First-principles data

Formula & Space group & Theory & Result \\
\hline
Y-Pt-In compound YPt6In & P4/mmm, no. 123 & r2SCAN meta-GGA & closest Pt–In contact distance 2.83 Å; NN Pt–Pt separation 2.83 Å; closest Y–Pt contact distance 2.88 Å \\
Fe-Pd-Cu compound FePdCu & C2/m, no. 12 & r2SCAN meta-GGA & NN Fe–Fe separation 2.54 Å; closest Pd–Cu contact distance 2.56 Å \\
Y6GeAs3S2 & C2/m, no. 12 & r2SCAN meta-GGA & closest Y–S contact distance 2.84 Å; closest Y–As contact distance 2.85 Å; closest Y–Ge contact distance 2.85 Å \\
sodium manganese tantalum sulfide (Na4Mn3TaS8) & R-3m, no. 166 & r2SCAN meta-GGA & closest Ta–S contact distance 2.47 Å; closest Mn–S contact distance 2.48 Å; closest Na–S contact distance 2.79 Å \\
CrV3(PO4)6 & R3 & r2SCAN+U & closest P–O contact distance 1.49 Å; closest V–O contact distance 1.81 Å; closest Cr–O contact distance 1.95 Å \\
Pt-Ag-Bi compound PtAgBi6 & R-3, no. 148 & r2SCAN+rVV10 & closest Pt–Bi contact distance 2.77 Å; closest Ag–Bi contact distance 2.92 Å \\
Pd-Cu-Sn compound Pd9CuSn2 & P4/mmm, no. 123 & r2SCAN meta-GGA & closest Pd–Cu contact distance 2.71 Å; NN Pd–Pd separation 2.71 Å; closest Pd–Sn contact distance 2.79 Å \\
clinopyroxene MgGeO3 & C2/c & r2SCAN meta-GGA & closest Ge–O contact distance 1.71 Å; closest Mg–O contact distance 2.02 Å \\
Ca3Ga2Si3O12 garnet & - & r2SCAN meta-GGA & closest Si–O contact distance 1.65 Å; closest Ga–O contact distance 1.99 Å; closest Ca–O contact distance 2.34 Å \\
titanium chromium silicide (TiCrSi) & P-62m, no. 189 & r2SCAN meta-GGA & closest Cr–Si contact distance 2.36 Å; closest Ti–Si contact distance 2.60 Å \\
Cs2AgU2S6 & C2/m & r2SCAN+rVV10 & closest U–S contact distance 2.66 Å; closest Ag–S contact distance 2.83 Å; closest Cs–S contact distance 3.45 Å \\
Mn-Co-Al compound Mn4CoAl5 & P4/mmm, no. 123 & r2SCAN meta-GGA & closest Co–Al contact distance 2.44 Å; closest Mn–Al contact distance 2.65 Å \\
YFeW2O8 & P-1 & r2SCAN+U & closest W–O contact distance 1.78 Å; closest Fe–O contact distance 1.97 Å; closest Y–O contact distance 2.17 Å \\
Na4Ag2AsP & Amm2, no. 38 & r2SCAN meta-GGA & closest Ag–P contact distance 2.44 Å; closest Ag–As contact distance 2.54 Å; closest Na–As contact distance 3.00 Å; closest Na–P contact distance 3.00 Å \\
tungsten iron phosphide (WFe2P12) & Pbcn, no. 60 & r2SCAN meta-GGA & closest Fe–P contact distance 2.15 Å; NN P–P separation 2.23 Å; closest W–P contact distance 2.48 Å \\
Sb2O5 (antimony(V) oxide) & Pbam, no. 55 & r2SCAN meta-GGA & closest Sb–O contact distance 1.90 Å \\
Ag-Au compound AgAu5 & P4/mmm, no. 123 & r2SCAN meta-GGA & closest Ag–Au contact distance 2.91 Å; NN Au–Au separation 2.91 Å \\
Co-Pt compound Co4Pt & I4/m, no. 87 & r2SCAN meta-GGA & NN Co–Co separation 2.46 Å; closest Co–Pt contact distance 2.57 Å \\
rubidium lead fluoride (Rb3PbF6) & P21/c, no. 14 & r2SCAN meta-GGA & closest Pb–F contact distance 2.24 Å; closest Rb–F contact distance 2.71 Å \\
Ti-Co compound Ti6Co7 & R-3m, no. 166 & r2SCAN meta-GGA & NN Co–Co separation 2.36 Å; NN Ti–Ti separation 2.58 Å; closest Ti–Co contact distance 2.62 Å \\
nickel iron gallium oxide (NiFeGaO4) & Imma, no. 74 & r2SCAN+U & closest Fe–O contact distance 1.88 Å; closest Ga–O contact distance 1.97 Å; closest Ni–O contact distance 2.04 Å \\
Ba2ZnSi2O7 & C2/c, no. 15 & r2SCAN meta-GGA & closest Si–O contact distance 1.60 Å; closest Zn–O contact distance 1.95 Å; closest Ba–O contact distance 2.69 Å \\
Ag-Ga compound Ag2Ga5 & C2/m, no. 12 & r2SCAN meta-GGA & NN Ga–Ga separation 2.62 Å; closest Ag–Ga contact distance 2.65 Å \\
La4N2Te3 & C2/c, no. 15 & r2SCAN+rVV10 & closest La–N contact distance 2.36 Å; closest La–Te contact distance 3.22 Å \\